Simulation summary

## tetragonal Pb3IF5 (space group #129)
r2SCAN+rVV10 results
total spin moment: 0.00 μB/formula unit

## Sn2MoO5 (space group P21/c)
r2SCAN+rVV10 results
total spin moment: 0.00 μB/formula unit

## tetragonal Au2BaS8O28 (space group #97)
r2SCAN+rVV10 results
total spin moment: 0.00 μB/formula unit

## orthorhombic AlIr3Fe4 (space group #47)
r2SCAN results
total spin moment: 13.95 μB/formula unit

## tetragonal MnS (space group #129)
PBE results
total spin moment: 0.00 μB/formula unit

## Hf2IrN2 (space group P-3m1)
r2SCAN results
total spin moment: 0.00 μB/formula unit

## triclinic AuLu2O2I3 (space group #2)
r2SCAN results
total spin moment: 0.00 μB/formula unit

## cubic SnVRh2 (space group #225)
PBE results
total spin moment: 2.61 μB/formula unit